First-principles data

[r²SCAN] Sc7Co2S2 (space group Imm2): unit cell volume = 405.5 Å³, number of formula units Z = 2
[BEEF-vdW] CsSnFBr₂ (space group P2₁/m): unit cell volume (10 atoms) = 354.9 Å³